Computed values

thallium palladium telluride TlPd2Te3 (P-3m1) / r2SCAN+rVV10 / volume of the unit cell (Z = 2): 314.0 Å³ / volume per atom: 26.17 Å³
barium strontium chloride BaSr3Cl8 (I4/mmm) / r2SCAN+rVV10 / cell volume: 697.0 Å³ / number of formula units Z: 2
α-PbAlO(BO3) / AM05 / unit cell volume (Z = 4): 329.0 Å³
silver vanadium oxide AgVO2 (P41212) / PBE+U / unit cell volume: 247.0 Å³ / number of formula units Z: 4